Calculated properties

r²SCAN+rVV10 predicts that Sc3Co2Ge3 (Cmcm) has a ratio of the second-largest to the largest principal plasma energy of 0.44, a total solar absorptance of a smooth, flat surface of 49 %, a daylight transmittance at a film thickness of 10 nm of 30 %, a −ε_1/ε_2 at 633 nm of 0.00, a 633 nm reflectivity of 49 % and an absolute reflectance anisotropy between polarizations at 633 nm of 3 points.
r²SCAN+rVV10 predicts that La4GeTe3 (Pm-3m) has a ratio of the second-largest to the largest principal plasma energy of 1, a total solar absorptance of a smooth, flat surface of 62 %, a daylight transmittance at a film thickness of 200 nm of 0.00 %, a −ε_1/ε_2 at 555 nm of 0.00, a 555 nm reflectivity of 33 % and an absolute reflectance anisotropy between polarizations at 555 nm of 0 points.
r²SCAN gives Pu2Si3 (Cmcm) a ratio of the second-largest to the largest principal plasma energy of 0.68, a total solar absorptance of a smooth, flat surface of 47 %, a daylight transmittance at a film thickness of 200 nm of 0.00 %, a −ε_1/ε_2 at 555 nm of 0.00, a 555 nm reflectivity of 51 % and an absolute reflectance anisotropy between polarizations at 555 nm of 6 points.
r²SCAN+rVV10 predicts that Ba4SnSb (I4mm) has a ratio of the second-largest to the largest principal plasma energy of 1, a total solar absorptance of a smooth, flat surface of 63 %, a daylight transmittance at a film thickness of 200 nm of 0.00 %, a −ε_1/ε_2 at 555 nm of 0.00, a 555 nm reflectivity of 33 % and an absolute reflectance anisotropy between polarizations at 555 nm of 10 points.